DFT results

Crystal, Space group, Theory, Result
Hf3Ti3Ge2Si, P-62m, GGA-PBEsol, volume of the unit cell 153.7 Å³; number of formula units Z 1
Sc4Ti4SiGe3, I4mm, r²SCAN, unit cell volume 442.9 Å³; number of formula units Z 2; volume per atom 18.46 Å³
In4Ga2Al2SbAs7, Amm2, MACE-MPA-0 (machine-learned potential), unit cell volume 871.5 Å³; number of formula units Z 2
Cu2ZnO4, I4_1/a, r2SCAN+U, unit cell volume (Z = 4) 270.2 Å³
CoV, Pm-3m, SevenNet-l3i5 (machine-learned potential), unit-cell volume 24.04 Å³; number of formula units Z 1
HfSnGe2O8, C2/m, GGA-PBEsol, conventional cell volume (Z = 2) 260.7 Å³
Sr2La2Ag2SeS5, Cm, GGA-PBEsol, cell volume 589.7 Å³; number of formula units Z 2
Te3O8, C2, r²SCAN, unit-cell volume (Z = 2) 292.6 Å³
FeIBr, P-1, r2SCAN+U+rVV10, unit-cell volume (Z = 2) 199.3 Å³
CO2, P-3m1, r2SCAN+D4, conventional cell volume 125.8 Å³; number of formula units Z 2
Re2SSeTe2, P3m1, rev-vdW-DF2, unit cell volume 131.0 Å³; number of formula units Z 1
Ga2Te5, I4/m, RPBE, cell volume 530.4 Å³; number of formula units Z 2
luzonite-type Ga0.75Al0.25As, -, PET-OMAD-S (machine-learned potential), unit cell volume (8 atoms) 182.3 Å³
Nb2Cu3Ag, P-6m2, MACE-MPA-0 (machine-learned potential), volume of the unit cell 89.16 Å³; number of atoms in the cell 6
CuReO4, Pnma, r²SCAN, cell volume V (24 atoms) 333.4 Å³
NbW2Si6, C2/m, PET-MAD-S 1.6 (machine-learned potential), unit cell volume (18 atoms) 246.5 Å³